{"formula": "GeHf4O12Zr", "sg": "I222", "xc": "MACE-MPA-0 (machine-learned potential)", "unit cell volume [Å³]": 828.4, "number of atoms in the cell": 36}
{"formula": "InLiTe2", "sg": "P3m1", "xc": "DFT-PBEsol", "unit cell volume [Å³]": 128.0, "number of atoms in the cell": 4}
{"formula": "GeNb4S8", "sg": "P6_3/mmc", "xc": "r2SCAN+rVV10", "unit-cell volume [Å³]": 516.9, "number of atoms in the cell": 26}
{"formula": "ordered Au3Ga0.5Al0.5H6", "sg": "R-3m", "xc": "SevenNet-l3i5 (machine-learned potential)", "conventional cell volume (hexagonal axes) [Å³]": 746.1, "number of atoms in the cell": 60}